Computed values

| compound | space group | theory | result | experiment |
|---|---|---|---|---|
| Cu2HfAs2 | P-3m1, No. 164 | DFT-PBEsol | min. optical phonon freq. at Γ (imag. as negative) 88.28 1/cm; mean coefficient of linear thermal expansion at T = 300 K 12.34 ×10⁻⁶ K⁻¹; Grüneisen parameter at 300 K 1.970; heat capacity at constant pressure (300 K) 121.70 J/(mol K); entropy at 298.15 K 188.75 J/(mol K) | - |
| MgScCu2 | P6_3/mmc, No. 194 | DFT-PBEsol | min. optical phonon freq. at Γ (imag. as negative) 95.37 1/cm; mean coefficient of linear thermal expansion at T = 300 K 14.70 ×10⁻⁶ K⁻¹; Grüneisen parameter at 300 K 1.574; heat capacity at constant pressure (300 K) 97.52 J/(mol K); entropy at 298.15 K 132.88 J/(mol K) | - |
| SrCdO2 | R-3m, No. 166 | DFT (r2SCAN) | min. optical phonon freq. at Γ (imag. as negative) 101.0 1/cm; mean coefficient of linear thermal expansion at T = 300 K 12.48 ×10⁻⁶ K⁻¹; linear thermal expansion coefficient perpendicular to the c axis at 300 K 11.69 ×10⁻⁶ K⁻¹; linear thermal expansion coefficient parallel to the c axis at 300 K 14.07 ×10⁻⁶ K⁻¹; Grüneisen parameter at 300 K 1.768; heat capacity at constant pressure (300 K) 90.16 J/(mol K) | - |
| Pd3In | Pm-3m | DFT (r2SCAN) | min. optical phonon freq. at Γ (imag. as negative) 120.0 1/cm; mean coefficient of linear thermal expansion at T = 300 K 13.34 ×10⁻⁶ K⁻¹; Grüneisen parameter at 300 K 2.543; heat capacity at constant pressure (300 K) 101.36 J/(mol K); entropy at 298.15 K 157.68 J/(mol K) | - |
| TiNiCuAl | F-43m, No. 216 | DFT-PBEsol | min. optical phonon freq. at Γ (imag. as negative) 134.3 1/cm; mean coefficient of linear thermal expansion at T = 300 K 11.30 ×10⁻⁶ K⁻¹; Grüneisen parameter at 300 K 1.848; heat capacity at constant pressure (300 K) 94.24 J/(mol K); entropy at 298.15 K 118.04 J/(mol K) | - |
| GaAl5P6 | C222, No. 21 | PET-OMAD-S (machine-learned potential) | min. optical phonon freq. at Γ (imag. as negative) 106.0 1/cm; mean coefficient of linear thermal expansion at T = 300 K 3.074 ×10⁻⁶ K⁻¹; Grüneisen parameter at 300 K 0.446; heat capacity at constant pressure (300 K) 251.3 J/(mol K); entropy at 298.15 K 268.6 J/(mol K) | - |
| MgNb2B6 | P6/mmm, No. 191 | PET-OMAD-S (machine-learned potential) | min. optical phonon freq. at Γ (imag. as negative) 215.0 1/cm; mean coefficient of linear thermal expansion at T = 300 K 6.033 ×10⁻⁶ K⁻¹; Grüneisen parameter at 300 K 1.355; heat capacity at constant pressure (300 K) 146.07 J/(mol K); entropy at 298.15 K 111.51 J/(mol K) | - |
| La2AsSe | P4/mmm, No. 123 | PET-OMAD-S (machine-learned potential) | min. optical phonon freq. at Γ (imag. as negative) 53.68 1/cm; mean coefficient of linear thermal expansion at T = 300 K 8.365 ×10⁻⁶ K⁻¹; linear thermal expansion coefficient perpendicular to the c axis at 300 K 8.615 ×10⁻⁶ K⁻¹; linear thermal expansion coefficient parallel to the c axis at 300 K 7.865 ×10⁻⁶ K⁻¹; Grüneisen parameter at 300 K 1.284; heat capacity at constant pressure (300 K) 98.20 J/(mol K) | - |
| TaPt | P4/nmm, No. 129 | DFT (r2SCAN) | min. optical phonon freq. at Γ (imag. as negative) 112.0 1/cm; mean coefficient of linear thermal expansion at T = 300 K 6.781 ×10⁻⁶ K⁻¹; Grüneisen parameter at 300 K 2.088; heat capacity at constant pressure (300 K) 49.54 J/(mol K); entropy at 298.15 K 79.52 J/(mol K) | - |
| MgGa2SiN4 | I-42m, No. 121 | DFT-PBEsol | min. optical phonon freq. at Γ (imag. as negative) 205.3 1/cm; mean coefficient of linear thermal expansion at T = 300 K 3.605 ×10⁻⁶ K⁻¹; Grüneisen parameter at 300 K 0.802; heat capacity at constant pressure (300 K) 132.88 J/(mol K); entropy at 298.15 K 110.80 J/(mol K) | - |
| Cu2As | Fm-3m | PET-OMAD-S (machine-learned potential) | min. optical phonon freq. at Γ (imag. as negative) 137.4 1/cm; mean coefficient of linear thermal expansion at T = 300 K 14.34 ×10⁻⁶ K⁻¹; Grüneisen parameter at 300 K 1.830; heat capacity at constant pressure (300 K) 73.23 J/(mol K); entropy at 298.15 K 115.23 J/(mol K) | - |
| Mg3Ga | Pm-3m, No. 221 | PET-OMAD-S (machine-learned potential) | min. optical phonon freq. at Γ (imag. as negative) 127.2 1/cm; mean coefficient of linear thermal expansion at T = 300 K 33.07 ×10⁻⁶ K⁻¹; Grüneisen parameter at 300 K 2.046; heat capacity at constant pressure (300 K) 100.40 J/(mol K); entropy at 298.15 K 141.80 J/(mol K) | - |
| L12 TiNi3 | Pm-3m | DFT-PBEsol | min. optical phonon freq. at Γ (imag. as negative) 205.0 1/cm; mean coefficient of linear thermal expansion at T = 300 K 9.708 ×10⁻⁶ K⁻¹; Grüneisen parameter at 300 K 1.837; heat capacity at constant pressure (300 K) 93.32 J/(mol K); entropy at 298.15 K 105.56 J/(mol K) | TiNi3 (P63/mmc): heat capacity 93.5 J/(mol K) (298 K), standard entropy 104.6 J/(mol K) (298 K) |
| Y3ScO | Pm-3m | PET-OMAD-S (machine-learned potential) | min. optical phonon freq. at Γ (imag. as negative) 141.8 1/cm; mean coefficient of linear thermal expansion at T = 300 K 12.97 ×10⁻⁶ K⁻¹; Grüneisen parameter at 300 K 1.525; heat capacity at constant pressure (300 K) 118.30 J/(mol K); entropy at 298.15 K 163.80 J/(mol K) | - |
| Ta2WRu | Fm-3m, No. 225 | DFT-PBEsol | min. optical phonon freq. at Γ (imag. as negative) 164.9 1/cm; mean coefficient of linear thermal expansion at T = 300 K 5.216 ×10⁻⁶ K⁻¹; Grüneisen parameter at 300 K 1.723; heat capacity at constant pressure (300 K) 96.44 J/(mol K); entropy at 298.15 K 131.96 J/(mol K) | - |
| AgInTe2 | P-4m2 | DFT-PBEsol | min. optical phonon freq. at Γ (imag. as negative) 31.75 1/cm; mean coefficient of linear thermal expansion at T = 300 K 5.118 ×10⁻⁶ K⁻¹; Grüneisen parameter at 300 K 0.561; heat capacity at constant pressure (300 K) 97.56 J/(mol K); entropy at 298.15 K 189.40 J/(mol K) | AgInTe2 (chalcopyrite, I-42d): linear thermal expansion coefficient 4.3 10⁻⁶/K (polycrystal) |
| V2Sn | I4/mmm | DFT-PBEsol | min. optical phonon freq. at Γ (imag. as negative) 180.1 1/cm; mean coefficient of linear thermal expansion at T = 300 K 8.593 ×10⁻⁶ K⁻¹; linear thermal expansion coefficient perpendicular to the c axis at 300 K 7.889 ×10⁻⁶ K⁻¹; linear thermal expansion coefficient parallel to the c axis at 300 K 10.00 ×10⁻⁶ K⁻¹; Grüneisen parameter at 300 K 1.652; heat capacity at constant pressure (300 K) 71.10 J/(mol K) | - |
| MgZrCuAg | F-43m, No. 216 | PET-OMAD-S (machine-learned potential) | min. optical phonon freq. at Γ (imag. as negative) 98.82 1/cm; mean coefficient of linear thermal expansion at T = 300 K 13.85 ×10⁻⁶ K⁻¹; Grüneisen parameter at 300 K 1.795; heat capacity at constant pressure (300 K) 97.00 J/(mol K); entropy at 298.15 K 148.56 J/(mol K) | - |
| V2In | I4/mmm, No. 139 | DFT-PBEsol | min. optical phonon freq. at Γ (imag. as negative) 163.4 1/cm; mean coefficient of linear thermal expansion at T = 300 K 8.649 ×10⁻⁶ K⁻¹; Grüneisen parameter at 300 K 1.508; heat capacity at constant pressure (300 K) 71.67 J/(mol K); entropy at 298.15 K 88.86 J/(mol K) | - |
| ScYAuAg | F-43m, No. 216 | DFT (r2SCAN) | min. optical phonon freq. at Γ (imag. as negative) 51.60 1/cm; mean coefficient of linear thermal expansion at T = 300 K 14.89 ×10⁻⁶ K⁻¹; Grüneisen parameter at 300 K 2.164; heat capacity at constant pressure (300 K) 101.96 J/(mol K); entropy at 298.15 K 191.60 J/(mol K) | - |
| ordered GaAs0.5Sb0.5 | P3m1, No. 156 | PET-OMAD-S (machine-learned potential) | min. optical phonon freq. at Γ (imag. as negative) 46.17 1/cm; mean coefficient of linear thermal expansion at T = 300 K 8.063 ×10⁻⁶ K⁻¹; linear thermal expansion coefficient perpendicular to the c axis at 300 K 11.20 ×10⁻⁶ K⁻¹; linear thermal expansion coefficient parallel to the c axis at 300 K 1.787 ×10⁻⁶ K⁻¹; Grüneisen parameter at 300 K 0.829; heat capacity at constant pressure (300 K) 47.56 J/(mol K) | - |
| HgPbSn2Te4 | P2/m, No. 10 | DFT-PBEsol | min. optical phonon freq. at Γ (imag. as negative) 23.41 1/cm; mean coefficient of linear thermal expansion at T = 300 K 21.46 ×10⁻⁶ K⁻¹; Grüneisen parameter at 300 K 2.249; heat capacity at constant pressure (300 K) 207.84 J/(mol K); entropy at 298.15 K 430.72 J/(mol K) | - |
| In3PAsSb | Cm, No. 8 | DFT (r2SCAN) | min. optical phonon freq. at Γ (imag. as negative) 47.20 1/cm; mean coefficient of linear thermal expansion at T = 300 K 5.018 ×10⁻⁶ K⁻¹; Grüneisen parameter at 300 K 0.628; heat capacity at constant pressure (300 K) 141.66 J/(mol K); entropy at 298.15 K 229.80 J/(mol K) | - |
| PdCuSb2 | P-3m1 | PET-OMAD-S (machine-learned potential) | min. optical phonon freq. at Γ (imag. as negative) 95.82 1/cm; mean coefficient of linear thermal expansion at T = 300 K 14.18 ×10⁻⁶ K⁻¹; linear thermal expansion coefficient perpendicular to the c axis at 300 K 17.76 ×10⁻⁶ K⁻¹; linear thermal expansion coefficient parallel to the c axis at 300 K 7.013 ×10⁻⁶ K⁻¹; Grüneisen parameter at 300 K 1.991; heat capacity at constant pressure (300 K) 99.28 J/(mol K) | - |